Calculated properties

ZnCu<sub>4</sub>MgSc<sub>4</sub> (211) (P4/m, tetragonal) by r²SCAN => surface energy 1.3 J m⁻²
chalcopyrite zinc silicon diarsenide (100) (I-42d, tetragonal) by r²SCAN+rVV10 => surface energy 1.1 J m⁻²
Zr<sub>2</sub>MgO<sub>5</sub> (100) (Cmcm, orthorhombic), Zr2MgO5 termination above Zr2MgO5 by r²SCAN => surface energy 1.1 J m⁻²
Zr<sub>2</sub>HfSiC<sub>4</sub> (11-20) (P3m1, trigonal), 8.6 Å slab by r²SCAN => surface energy 1.5 J m⁻²
LiMg3Co4Mn8S16 (P-4m2), (001) surface by r²SCAN => surface energy 1.0 J m⁻²
ordered Ag<sub>2</sub>Te<sub>0.5</sub>S<sub>2.5</sub> (001) (I4/m, tetragonal) by r²SCAN => surface energy 0.3 J m⁻²
spinel zinc aluminum selenide (310) by r²SCAN => surface energy 0.5 J m⁻²
Co<sub>2</sub>CaSi<sub>2</sub> (103) (I4/mmm, tetragonal), treated as non-magnetic by r²SCAN => surface energy 1.6 J m⁻²